Simulation summary

According to r2SCAN+rVV10, C₁₄H₁₅ClO₂ [P2₁] has a conduction-band effective mass of 14.00 m0.